Simulation summary

Task: estimate the PET-OMat-S+D3(BJ) (machine-learned potential) result for I6 K2 Th1 (space group P-31m).
Answer: unit cell volume 426.3 Å³ and number of formula units Z 1

Task: estimate the r2SCAN+rVV10 result for Mg1 O4 Te1 (space group P2/c).
Answer: unit cell volume (Z = 2) 130.8 Å³